CdAlSiN3 (space group P2_1, No. 4) (-3% (100) biaxial strain) was studied in HSE06, where its calculated smallest direct gap equals 4.287 eV, its energy relative to the unstrained cell equals 24.74 meV/atom and its mean in-plane stress, positive in tension equals -11.74 GPa.
Within r²SCAN, the (10-1) face of Ba2InSn (space group P2_1/m, No. 11) (2 Ba termination above InSn, from the bulk band edges) is found to have a surface ionization energy of 2.27 eV.
Within r²SCAN+rVV10 and r²SCAN, CH5FO4PSc (space group P2_12_12_1, No. 19) is found to have a largest longitudinal e of 0.12 C/m², a largest longitudinal d of 2.2 pC/N, a largest shear d of 6.0 pC/N, a size of hydrostatic d of 0.0 pC/N, a largest longitudinal g of 38.1 mV m/N and a largest thickness coupling k2 of 0.3 %.
Ce3MgAlS7 (space group P6_3, No. 173) was studied in r²SCAN, where its magnetisation equals 0.13 T.
Within r²SCAN, Ba3Lu4O9 (space group R32) is found to have a rms displacement at 298 K (Ba, c) of 0.174 Å, a rms displacement at 298 K (Ba, perpendicular to c) of 0.104 Å, a rms displacement at 298 K (Lu, c) of 0.065 Å, a rms displacement at 298 K (Lu, perpendicular to c) of 0.067 Å, a rms displacement at 298 K (O, c) of 0.099 Å and a rms displacement at 298 K (O, perpendicular to c) of 0.122 Å.
Ba3In2As2P2 (space group Cm, No. 8) (-0.75% (001) biaxial strain) was studied in r²SCAN, where its energy relative to the unstrained cell equals 1.024 meV/atom and its mean in-plane stress, positive in tension equals -0.614 GPa.
Within r²SCAN, the (001) face of Fe2CoGa4 (space group C2/m, No. 12) (remark: on (001), nearest to Fe and Ga) is found to have a barrier to splitting gaseous NH3 in r2SCAN of 0.14 eV, a barrier to splitting adsorbed NH3 in r2SCAN of 0.91 eV, a transition-state energy for splitting NH3 in r2SCAN of 0.14 eV and an energy of NH3's fragments side by side in r2SCAN of -0.63 eV.
Within r²SCAN, ScGa6Al (space group P4/mmm, No. 123) is found to have an interband ε2 (3 eV) of 14 and an interband ε2 (5 eV) of 4.4.
Within r²SCAN + SOC, Rb2LiScF6 (space group Fm-3m, No. 225) is found to have a valence spin splitting of 0.00 meV, a valence spin splitting coefficient α of 0.00 eV Å, a conduction split off energy of 0.024 eV, a conduction spin splitting of 0.00 meV and a conduction spin splitting coefficient α of 0.00 eV Å.
Within r²SCAN+rVV10, Ba2Sr2As2O (space group I4/mmm) is found to have a shear modulus of 31.3 GPa, a Young's modulus of 77.5 GPa, a Poisson ratio of 0.24, a density of 4.99 g/cm³, a hydrostatic bulk modulus of 48.9 GPa and a universal anisotropy index of 0.30.
BaCu6Te6Se (space group P2, No. 3) was studied in r²SCAN, where its electrons per atom (filled shells, Te 5p) equals 4.6, its band centre from the Fermi level (filled shells, Te 5p) equals -3.56 eV, its electrons per atom (filled shells, Se 4p) equals 5.0 and its band centre from the Fermi level (filled shells, Se 4p) equals -4.02 eV.
the Fe2CuGe2–α-Ga2O3(0001) interface was studied in r²SCAN with HSE06 band edges (remark: this method failed its lab check), where its electron barrier equals 1.55 eV and its hole barrier equals 3.07 eV.
Within r²SCAN, AlCr4Se8 (space group F-43m, No. 216) is found to have a vibrational free energy (50 K) of 32 meV/atom, a vibrational free energy (100 K) of 28 meV/atom, a vibrational free energy (200 K) of 9 meV/atom, a vibrational free energy (298 K) of -20 meV/atom, a vibrational free energy (600 K) of -153 meV/atom and a vibrational free energy (1000 K) of -389 meV/atom.
Within r²SCAN, SrLaMgTaO6 (space group Pc, No. 7) is found to have a mean Bader basin volume (Sr) of 15.7 Å³, a mean Bader basin volume (La) of 17.9 Å³, a mean Bader basin volume (Mg) of 4.5 Å³, a mean Bader basin volume (Ta) of 8.8 Å³ and a mean Bader basin volume (O) of 13.4 Å³.
Nb2Te (space group P4/nmm, No. 129) was studied in rVV10, where its lowest optical phonon at the zone centre (negative if imaginary) equals 36.66 cm⁻¹.
A substitutional Li impurity at the Mg site (Li_Mg) in AgMg2InS4 (space group I-42m, No. 121) was studied in r²SCAN with HSE06 band edges (remark: further charges may be stable), where its transition level above valence band (0/-1) equals 0.80 eV and its transition level below conduction band (0/-1) equals 2.02 eV.